Fr5RbH6 (francium rubidium hydride) (C2/m, #12) was studied in r2SCAN+rVV10, where its ΔEf equals -0.2 eV atom⁻¹.
Within HSE06 + spin-orbit coupling, holes in Ca4GeP4 (P4_2/nmc, #137) is found to have a Seebeck coefficient at 600 K and a carrier concentration of 1e+18 cm⁻³ of 650 μV/K, a Seebeck coefficient at 600 K and a carrier concentration of 1e+19 cm⁻³ of 456 μV/K, a Seebeck coefficient at 600 K and a carrier concentration of 1e+20 cm⁻³ of 263 μV/K and a Seebeck coefficient at 600 K and a carrier concentration of 1e+21 cm⁻³ of 105 μV/K.
Si on the Ga site in Ga2CuAsSe2 (I-4m2, #119) (in the growth environment that most promotes this defect) was studied in r2SCAN with HSE06 band edges, where its formation energy at the VBM for charge state +1 equals 0.07 eV and its formation energy at the VBM for charge state 0 equals 0.94 eV.
SrNbVO6 (strontium niobium vanadium oxide) (P3, #143) was studied in r2SCAN meta-GGA, where its static k value equals 21.
V3MoSi2 (vanadium molybdenum silicide) (Cmmm, #65) was studied in r2SCAN meta-GGA (remark: without LO-TO splitting), where its highest-frequency Γ mode without LO–TO splitting equals 395 cm⁻¹.
Within r2SCAN+U, NiCa2Te4O10Cl2 (P-1, #2) (at 300 kelvin) is found to have a cubic-to-harmonic force ratio in percent at classical thermal displacements of 15, a 4ph percentage of the scattering rate of heat-carrying modes of 15 and a percentage of lattice thermal conductivity from wave-like tunnelling of 24.
Within r2SCAN+U, Ba3U2VO9 (barium uranium vanadium oxide) (P-3m1, #164) is found to have a highest spin moment in any atom-centred sphere of 2.09 μ_B.
Mg2Hg2ZnS5 (magnesium mercury zinc sulfide) (R3m, #160) was studied in DFT (PBEsol), where its bulk modulus B0 equals 61 GPa.
Rb2AgCoO4 (rubidium silver cobalt oxide) (Amm2, #38) was studied in r2SCAN+U, where its first-neighbor distance r(Co–O) equals 1.84 angstrom, its first-neighbor distance r(Ag–O) equals 1.99 angstrom and its first-neighbor distance r(Rb–O) equals 2.77 angstrom.
Within r2SCAN+U, TiNb3O6 (titanium niobium oxide) (R-3, #148) is found to have an energy separation between the two highest valence bands of 0.35 eV.
Within r2SCAN+rVV10, Rb4Ce3InS8 (rubidium cerium indium sulfide) (R-3m, #166) is found to have a first-neighbor distance r(In–S) of 2.75 angstrom, a first-neighbor distance r(Ce–S) of 2.85 angstrom and a first-neighbor distance r(Rb–S) of 3.30 angstrom.
Neutral interstitial Y in YGa3 intermetallic (Pm-3m, #221) (Y-rich limit, 32-atom supercell) was studied in PET-MAD-S 1.6 (machine-learned potential), where its energy of formation equals -1.0 eV.
Within mBEEF, SrRhAl4Si2 (strontium rhodium aluminum silicide) (P4/mmm, #123) is found to have an atomic volume of 18 Å3/atom.
Within WC, Pb4ZnTe2Se3 (Cm, #8) is found to have a computed lowest direct band-gap energy E_dir of 0.917 eV.
Within r2SCAN+rVV10, ReCl3 (rhenium trichloride) (R-3m, #166) is found to have a me* (∥ ab) of 47 m_e and a me* along c of 24 m_e.
Within r2SCAN meta-GGA, fluorite-type scandium dihydride is found to have a magnetic moment per atom of 0.0 μB/atom.